Y3ScO6 (R-3), Y 3d core level, reference: yttrium, in space group 194 by DFT (r2SCAN) -> E_B measured from E_VBM 154.51 eV, shift in binding energy -1.29 eV, initial-state contribution to the core-level shift -3.71 eV, core-level shift due to final-state effects 2.43 eV
ZnCaSi2O6 clinopyroxene by DFT (r2SCAN) -> calculated lowest direct bandgap 5.07 eV
orthorhombic Sc2GeP (Cmcm, #63) by DFT (r2SCAN) -> orbital-resolved DOS at E_F for Sc 3d (eV⁻¹ per Sc atom) 0.46, orbital-resolved DOS at E_F for Ge 4s (eV⁻¹ per Ge atom) 0.004, orbital-resolved DOS at E_F for Ge 4p (eV⁻¹ per Ge atom) 0.24, orbital-resolved DOS at E_F for P 3p (eV⁻¹ per P atom) 0.046
monoclinic ThLi2Cl8 (C2/m, #12) by r²SCAN+rVV10 -> closest Cl–Cl contact distance 2.02 Å, distance between the nearest lithium and chlorine atoms 2.32 Å, distance between the nearest thorium and chlorine atoms 2.68 Å